With r²SCAN+U, we obtain for triclinic Cr3(P2O7)2 (P-1, no. 2) a C11 of 172 GPa, a C12 of 51.8 GPa, a C13 of 65.4 GPa, a C22 of 110 GPa, a C23 of 62.4 GPa and a C33 of 233 GPa. Calculations on cubic ordered Cd0.25Zn0.75Se (P-43m, no. 215) with r2SCAN meta-GGA yield a √⟨u²⟩ per Cartesian component for Cd at 0 K of 0.045 Å, a √⟨u²⟩ per Cartesian component for Zn at 0 K of 0.049 Å and a √⟨u²⟩ per Cartesian component for Se at 0 K of 0.043 Å. Calculations on La2Cr2Si2N (C2/m) with r2SCAN meta-GGA yield a computed band gap of 0.0 eV. Calculations on rhombohedral Li2Ca2MgSn2Te6 (R3m, no. 160) with r²SCAN+rVV10 yield a ΔEf of -1.1 eV per atom. With r²SCAN+rVV10 with HSE06 band edges, we obtain for I41/amd ZrSiO4(110) on C2/m Ga2O3(100) a valence band step from Ga2O3 to ZrSiO4 of -1.31 eV and a conduction band step from Ga2O3 to ZrSiO4 of 1.01 eV. With GGA-PBEsol, we obtain for monoclinic VSbO5 (C2/c, no. 15) a lowest zone-centre optic mode frequency (negative when imaginary) of 22.95 cm⁻¹, a mean high-frequency relative permittivity of 4.121 and a long-wavelength index of refraction (isotropic average) of 2.030. Calculations on P42/nmc ZrO2(001) on Fd-3m Ca2Ta2O7(100) with r²SCAN+rVV10 with HSE06 band edges yield a valence band step from Ca2Ta2O7 to ZrO2 of -3.23 eV and a conduction band step from Ca2Ta2O7 to ZrO2 of -1.25 eV. With r2SCAN meta-GGA, we obtain for a neutral Au vacancy (next to 7 Au, 3 In and 2 Pd) in PdAu4In (C2/m) (36-atom cell) a density of states within about 0.4 eV of the Fermi energy of 0.307 states/eV per atom. With r2SCAN meta-GGA, we obtain for monoclinic Na2UO3(IO3)4 (C2, no. 5) an energy above the convex hull of 114 meV/atom, an E_coh of 3.52 eV per atom, a density ρ of 4.74 g/cm3 and a ΔEf with SOC of -1.003 eV per atom. With GGA-PBEsol, we obtain for tetragonal Cu2HgPbS4 (I-42m, no. 121) ((001) biaxial strain, ε = +1%) a mean atomic volume of 22 Å^3/atom. Calculations on the (101) surface plane of tetragonal ZrNb2N (P4/nmm, no. 129) (9.4 Å thick layer) with HISS yield a density of states within about 0.2 eV of the Fermi energy of 0.565 states/eV per atom. Calculations on LaPd2Au4 (I4/mmm) with r2SCAN meta-GGA yield a C11 of 172 GPa, a C12 of 131 GPa, a C13 of 89.7 GPa, a C33 of 208 GPa, a C44 of 28.4 GPa and a C66 of 53.9 GPa. With r2SCAN meta-GGA, we obtain for a self-trapped hole in Mg3Nb2O8 (Cmce) a stabilisation energy of the self-trapped state of 0.57 eV, a level position above the VBM of 1.71 eV and an energy cost of the lattice distortion of 1.14 eV. With PBEsol+DMFT, we obtain for BaTiSe3 (P63/mmc) (-2% uniaxial strain along [0001]) a maximum long-time d-shell magnetic moment in the paramagnetic phase of 0.070 Bohr magnetons, a largest instantaneous d-shell magnetic moment of 1.475 Bohr magnetons and a quasiparticle mass renormalisation of 1.051. Calculations on tetragonal Mg4In4Sn5 (I4/m, no. 87) with r2SCAN meta-GGA yield an average atomic basin volume of magnesium from Bader analysis of 8.6 Å³, an average atomic basin volume of indium from Bader analysis of 28.9 Å³ and an average atomic basin volume of tin from Bader analysis of 34.1 Å³. With r²SCAN+U, we obtain for LiUBr5 (C2/c) a Bader partial charge averaged over Li sites of 0.90 e, a Bader partial charge averaged over U sites of 2.28 e and a Bader partial charge averaged over Br sites of -0.64 e. Calculations on orthorhombic Nb6VSn (Cmmm, no. 65) with r2SCAN meta-GGA yield a volume-normalized absorption cross section of a small nanosphere in water (400–700 nm) of 12 μm²/μm³ and a volume-normalized absorption cross section of a small nanosphere in water (700–1350 nm) of 3.5 μm²/μm³. Calculations on TlAsP2S6 (P21) with r2SCAN meta-GGA yield an orientationally averaged effective hole mass (harmonic average) of 2.121 m_e. Calculations on electrons in Mg6Bi2AsN (Fm-3m) with HSE06 + spin-orbit coupling yield a maximum power factor per unit relaxation time (PF/τ) at room temperature of 9.4 ×10¹⁰ W/(m K² s), a maximum power factor per unit relaxation time (PF/τ) at 600 K of 29 ×10¹⁰ W/(m K² s) and a maximum power factor per unit relaxation time (PF/τ) at 900 K of 56 ×10¹⁰ W/(m K² s). Calculations on rhombohedral In2Ti5N3 (R-3m, no. 166) with PBEsol+DMFT at 600 K with a fixed double counting yield a magnetic-ion PDOS normalized to the total DOS at the poorer DMFT gap edge (0 when the gap is absent or determined by a wide band) of 0.00 %. With r2SCAN meta-GGA, we obtain for trigonal CoAg3Al6 (P3m1, no. 156) a C11 of 189 GPa, a C12 of 84.5 GPa, a C13 of 54.6 GPa, a C33 of 239 GPa, a C44 of 55.6 GPa and a C14 of 9.9 GPa. With r²SCAN+rVV10, we obtain for triclinic AuTa2F12 (P-1, no. 2) a magnetic moment at the Au site of 0.62 Bohr magnetons. Calculations on trigonal ordered Hf0.25Zr0.75Sb (P3m1, no. 156) with r2SCAN meta-GGA yield a ΔEf of -0.7 eV per atom. Calculations on hexagonal KTlO2 (P6_3/mmc, no. 194) (at the lattice parameters of KInO2) with r2SCAN meta-GGA yield a lowest zone-centre optic mode frequency (negative when imaginary) of 46.91 cm⁻¹, a mean high-frequency relative permittivity of 4.339 and a long-wavelength index of refraction (isotropic average) of 2.083.